DFT results

When Ga₇P₂N₂Sb₃ (#160) is calculated with SevenNet-l3i5 (machine-learned potential), the elastic stiffness c11 is 76.85 GPa, the elastic stiffness c12 is 83.65 GPa, the elastic stiffness c13 is 48.91 GPa, the elastic stiffness c33 is 117.0 GPa and the elastic stiffness c44 is 21.49 GPa.
When Zn₃Al (#166) is calculated with MACE-MPA-0 (machine-learned potential), the elastic stiffness c11 is 67.90 GPa, the elastic stiffness c12 is 59.85 GPa, the elastic stiffness c13 is 57.24 GPa, the elastic stiffness c33 is 100.1 GPa and the elastic stiffness c44 is 21.01 GPa.
When Ag₂SnH₆ (#164) is calculated with PBEsol (remark: doubtful: the cell is unstable against strain in DFT), the elastic stiffness c11 is -80.74 GPa, the elastic stiffness c12 is 110.6 GPa, the elastic stiffness c13 is 15.21 GPa, the elastic stiffness c33 is 27.67 GPa and the elastic stiffness c44 is -6.77 GPa.
When Ba₂ZnB₂O₆ (#166) is calculated with PBEsol (remark: doubtful: the cell is unstable against strain in DFT), the elastic stiffness c11 is 210.0 GPa, the elastic stiffness c12 is 146.8 GPa, the elastic stiffness c13 is 54.46 GPa, the elastic stiffness c33 is 107.7 GPa and the elastic stiffness c44 is -3.97 GPa.